With PET-MAD-S 1.6 (machine-learned potential), we obtain for the hafnium titanium nitride Hf2Ti3N5 [R-3m, No. 166] a conventional cell volume (hexagonal axes, 30 atoms) of 312.5 Å³ and a volume per atom of 10.42 Å³.

With r²SCAN+rVV10, we obtain for CsBe3SeI5 [C222_1, No. 20] a conventional cell volume of 1360 Å³ and a number of atoms in the cell of 40.

With SevenNet-0 (machine-learned potential), we obtain for Cs3SeO4F [I4/mcm, No. 140] a conventional cell volume (Z = 4) of 853.0 Å³.

With PBE, we obtain for Mo6Mn6C [Fd-3m] a conventional cell volume of 1320 Å³, a number of atoms in the cell of 104 and a volume per atom of 12.69 Å³.

With PBEsol, we obtain for full-Heusler Sr2AuBi a conventional cell volume (16 atoms) of 485.0 Å³.

Calculations on the barium mercury lead selenide BaHgPbSe3 [P-6, No. 174] with PBE yield a conventional cell volume of 255.3 Å³ and a number of formula units Z of 1.

Calculations on Rb2CdF2Cl2 [I4/mmm, No. 139] with r²SCAN yield a conventional cell volume (14 atoms) of 332.4 Å³.

Calculations on the bismuth titanium oxide BiTiO3 [R-3c, No. 167] with SevenNet-0 (machine-learned potential) (remark: doubtful: it relaxed to a cell whose proportions differ from the given one's by over 8%) yield a conventional cell volume (hexagonal axes) of 375.7 Å³ and a number of formula units Z of 6.

Calculations on the magnesium cadmium zinc sulfide Mg2CdZnS4 [Cm, No. 8] with MACE-MPA-0 (machine-learned potential) yield a conventional cell volume (16 atoms) of 369.9 Å³.

With r²SCAN, we obtain for the strontium zirconium selenide Sr2ZrSe4 [P2_1/c, No. 14] a conventional cell volume (Z = 8) of 1570 Å³ and a volume per atom of 28.03 Å³.

Calculations on zinc telluride (ZnTe) with PBE yield a conventional cell volume of 238.3 Å³ and a number of formula units Z of 4.

With r²SCAN, we obtain for SrZrPt2Zn2 intermetallic [P-3m1, No. 164] a conventional cell volume (6 atoms) of 124.3 Å³.

With r²SCAN+rVV10, we obtain for the indium aluminum nitride In3AlN4 [I-42m, No. 121] a conventional cell volume (16 atoms) of 224.0 Å³.

With PBE, we obtain for Al4AsN3 [P-43m, No. 215] a conventional cell volume (Z = 1) of 106.4 Å³.

Calculations on Hg3Al3S3I2Br [P31m, No. 157] with SOGGA yield a conventional cell volume (Z = 1) of 328.4 Å³.

Calculations on the ruthenium rhodium phosphide RuRhP [F-43m, No. 216] with HSE12 yield a conventional cell volume (Z = 4) of 163.0 Å³ and a volume per atom of 13.59 Å³.